DFT results

r²SCAN+U predicts that NaFe(SeO4)2 (C2/m) has a stiffness matrix element C11 of 77.5 GPa, a stiffness matrix element C12 of 37.0 GPa, a stiffness matrix element C13 of 13.5 GPa, a stiffness matrix element C22 of 168 GPa, a stiffness matrix element C23 of 26.1 GPa and a stiffness matrix element C33 of 43.6 GPa.